TlNO3-III (Pnma) by DFT (r2SCAN) => Pugh ratio (K/G) 2.71, longitudinal sound velocity 2.69 km s⁻¹, transverse sound velocity 1.34 km s⁻¹, Debye-averaged speed of sound 1.50 km s⁻¹, Debye temperature θD 181 K, minimum phonon thermal conductivity 0.49 W m⁻¹ K⁻¹